Task: estimate the GGA-PBE result for tetragonal Tl2TeBr6 in P4/mnc.
Answer: unit cell volume 650.9 Å³ and number of formula units Z 2

Q: What does SevenNet-l3i5 (machine-learned potential) give for tetragonal SrAgF4 in I4/mcm?
A: The volume of the unit cell (24 atoms) is 386.1 Å³.

Q: What does r2SCAN meta-GGA give for orthorhombic NaYV2O6 in Pmc2_1?
A: The unit cell volume is 210.6 Å³ and the number of formula units Z is 2.

Task: estimate the r2SCAN meta-GGA result for tetragonal Mg3Rh4Al in P4/mmm.
Answer: unit-cell volume 114.5 Å³ and number of formula units Z 1

Task: estimate the PBEsol0+SOC result for trigonal CdZnSeTe in P3m1.
Answer: cell volume V 334.1 Å³, number of formula units Z 3 and volume per atom 27.84 Å³

Task: estimate the PBE+D3(BJ) result for VSnS3Se in P3m1.
Answer: unit-cell volume 124.0 Å³, number of formula units Z 1 and volume per atom 20.66 Å³

Q: What does GGA-PBEsol give for orthorhombic GeS2 in Ibam?
A: The cell volume V is 329.5 Å³, the number of formula units Z is 4 and the volume per atom is 27.46 Å³.

Task: estimate the r2SCAN meta-GGA result for hexagonal La6NiSn2 in P-62m.
Answer: cell volume 281.8 Å³ and number of atoms in the cell 9

Q: What does GGA-PBEsol give for Ba2Co3S5 in Cmmm (remark: not the ground state; doubtful: it relaxed to a cell whose proportions differ from the given one's by over 8%)?
A: The unit cell volume (20 atoms) is 437.4 Å³.

Q: What does r2SCAN meta-GGA give for Ca3Ni2Rh2As4 in P-3m1?
A: The unit-cell volume is 212.6 Å³ and the number of formula units Z is 1.

Q: What does r2SCAN+rVV10 give for tetragonal MgCdS2 in I-42d?
A: The cell volume V is 379.2 Å³ and the number of formula units Z is 4.

Q: What does DFT-LDA give for trigonal Cd2STe in P3m1?
A: The cell volume (12 atoms) is 334.0 Å³.